First-principles data

Compound & Symmetry & Case & Functional & Remark & Result \\
\hline
GeS$_{2}$ & I-42d, #122 & +2.4% uniaxial strain parallel to [110] & r²SCAN & - & lowest optical phonon at the zone centre (negative if imaginary) 97.97 cm⁻¹ \\
SrSnO$_{3}$ & Imma, #74 & substitutional lanthanum on the strontium site, in the growth environment that most promotes this defect & r2SCAN with HSE06 band edges & further charges may be stable; The perfect crystal gains by a distortion that a defect or a carrier set off in another calculation, so it is probably unstable at 0 K, and these numbers are for the undistorted form & formation energy with Fermi level at valence band top (charge +1) -3.07 eV; formation energy with Fermi level at valence band top (charge 0) 0.38 eV \\